Computed values

r²SCAN on a learned potential's paths run on In3Sr (P6_3/mmc), In_i migration, path: the easiest that leads in all three directions finished: E_m (3D) = 0.11 eV
r²SCAN on a learned potential's paths run on Al2Tm3 (P4_2/mnm), Tm_i migration, path: the easiest that leads in all three directions finished: E_m (3D) = 0.27 eV